First-principles data

## (010)-oriented CuIrCo2Zr8 surface [C222], half a plane of Zr termination above 2 Zr
r²SCAN results
vacuum work function: 3.2 eV

## Ti3TaMn2 [P4/mmm], (110) surface, 8.4 Å film
HSE06 results
vacuum work function: 4.5 eV

## (100)-oriented Pd4TiZr2As4 surface [Pm], half a plane of Ti termination above Pd
r²SCAN results
vacuum work function: 3.9 eV

## (101)-oriented CuIrMg4 surface [P4/mmm], thickness t = 9.1 Å
vdW-DF results
vacuum work function: 2.7 eV